Calculated properties

r2SCAN gives Er<sub>2</sub>Ni<sub>2</sub>In (P4/mbm, tetragonal) a bulk modulus of 94 GPa.
r2SCAN predicts that Y<sub>4</sub>Fe<sub>3</sub>Al<sub>16</sub> (P4/mmm, tetragonal) has a bulk modulus of 88 GPa.
r2SCAN gives Sc<sub>5</sub>AlSe<sub>4</sub> (I4/m, tetragonal) a bulk modulus of 79 GPa.
r2SCAN gives CaAg2RuF8 (P2/m, no. 10) a bulk modulus of 32 GPa.